Within HSE06 hybrid DFT, Na2SO4·8H2O (P-1) is found to have a calculated band gap of 7.2 eV.
PaTe2Br2 (C2/m) was studied in r2SCAN+rVV10, where its field gradient Vzz (Br) equals 10.8 ×10²¹ V/m², its field gradient's asymmetry (Br) equals 0.99, its quadrupole coupling size (Br) equals 80.4 MHz and its highest NQR line (Br) equals 46.3 MHz.
Within r2SCAN meta-GGA, NbGeSb (P4/nmm, no. 129) is found to have a resistivity times mean free path along worst axis of 58.7 ×10⁻¹⁶ Ω m².
Within r2SCAN+U, K4Ni3F10 (I4/mmm, no. 139) is found to have a formation energy of -2.7 eV/atom.
BaAg2SnTe3S (P1, no. 1) was studied in r2SCAN+rVV10 and r2SCAN (remark: signs depend on the cell's orientation), where its piezoelectric stress coefficient (e21) equals 0.14 C/m², its piezoelectric stress coefficient (e22) equals -0.09 C/m², its piezoelectric stress coefficient (e23) equals 0.15 C/m², its piezoelectric stress coefficient (e24) equals 0.02 C/m², its piezoelectric stress coefficient (e25) equals 0.08 C/m² and its piezoelectric stress coefficient (e26) equals 0.08 C/m².
Within r2SCAN+rVV10, Sc3O4 (Cmmm, no. 65) is found to have a density of 3.93 g/cm³, a cohesive energy of 7.02 eV/atom and a states at Fermi level of 0.222 per eV per atom.
Within PET-OMat-S (machine-learned potential), a two-dimensional crystal of WReSe2S2 is found to have a formation energy of -0.5 eV/atom.
lutetium niobate (C2/m, no. 12) was studied in HSE06 hybrid DFT, where its electronic permittivity equals 3.78, its refractive index equals 1.94, its birefringence equals 0.125, its reflectance below the gap equals 0.103 and its electronic polarisability equals 10.2 Å³ per formula unit.